First-principles data

* Ruddlesden-Popper Ba₃Zr₂S₇ (space group P4₂/mnm): r2SCAN+rVV10 stiffness coefficient c11 90.5 GPa, stiffness coefficient c12 71.4 GPa, stiffness coefficient c13 40.8 GPa, stiffness coefficient c33 111 GPa, stiffness coefficient c44 23.1 GPa, stiffness coefficient c66 46.4 GPa
* Hf₂Cu/3C-SiC(100): r2SCAN specific interfacial energy 1.14 J m⁻²
* CaAu2O2 (space group I41/amd): HSE06 computed band gap Eg 1.80 eV
* KPb₂CeSe₄ (space group P2/m): HSE06 computed smallest direct band-gap energy Eg,dir 1.83 eV
* Ba2ScPaO6 (space group Fm-3m): r2SCAN shifted to the HSE06 gap+SOC long-wavelength refractive index 1.97, ε∞ 3.87, refractive index at 589 nm 2.00, Abbe value 44, threshold energy for direct absorption of 1 per micrometer 5.52 eV, computed offset of the absorption onset above the band gap 0.41 eV
* FeAlO₃ (space group Pna2₁): r2SCAN+U stiffness coefficient c44 92.5 GPa, stiffness coefficient c55 75.1 GPa, stiffness coefficient c66 110 GPa
* In4SnSe8 (space group R3m): r2SCAN+rVV10 shifted to the HSE06 gap ordinary refractive index at 589 nm 3.10, n (E ∥ c, λ = 589 nm) 3.16
* ScRhSi₂ (space group Pnma): r2SCAN CIE 1976 lightness 77, CIELAB a* -3, CIELAB yellow-blue coordinate b* -1, CIE 1976 a,b chroma 3
* W₃Mo (space group Cmmm): r2SCAN maximum ρλ over the transport axes 9.52 ×10⁻¹⁶ Ω m²
* Cu₃Au₂Zn₃ (space group Pmmm): r2SCAN DOS at EF 0.28 per eV per atom
* Zr₂ON₂ (space group P1): r2SCAN (remark: signs depend on the cell's orientation) SHG tensor component d32 0.66 pm/V, SHG tensor component d14 0.50 pm/V, SHG tensor component d31 0.21 pm/V, SHG tensor component d16 0.04 pm/V
* C16H20N8O8Zn (space group P-1): r2SCAN+rVV10 E_hull 180 meV atom⁻¹, cohesive energy 4.80 eV per atom, ρ_calc 1.75 g/cm³
* (010)-oriented LaY₅Bi₆ surface (space group C2/m), 6.7 Å film: optB88-vdW (remark: doubtful: it includes the strain energy of another functional's geometry) γ_surf 1.13 J m⁻²
* Fm3̄m TiC(100) on Pnma Sr₃SiO(010): r2SCAN+rVV10 (remark: this method failed a lab check: work of separation) work of separation 1.22 J m⁻²
* AuIF6 (space group Fm-3m): PBEsol hole effective mass (harmonic mean over directions) 0.486 m_0, GH 0.54 GPa, Young's modulus E in the Hill approximation 1.61 GPa, total energy with respect to the Immm structure 0.010 meV atom⁻¹, polycrystalline Poisson's ratio ν (Hill average) 0.493
* Sr2P2S6 (space group P21/c), N on S's site, site 4e at 0.09 0.2 0.94, in the growth that favours it most: r2SCAN with HSE06 band edges formation energy with the Fermi level at midgap 1.65 eV